First-principles data

With MEAM (force field), we obtain for orthorhombic Co₃Ni₅ in Cmmm, no. 65 a unit cell volume (16 atoms) of 176.0 Å³ and a volume per atom of 11.00 Å³.
Calculations on CuInTe2 in I-42d with r²SCAN+D3 yield a unit cell volume of 476.5 Å³ and a number of formula units Z of 4.
Calculations on tetragonal VRuPt in I4₁/amd, no. 141 with r²SCAN yield a unit cell volume of 335.0 Å³, a number of atoms in the cell of 24 and a volume per atom of 13.96 Å³.
Calculations on InGaAs2 in Cm with PBEsol yield a unit cell volume of 203.4 Å³ and a number of formula units Z of 2.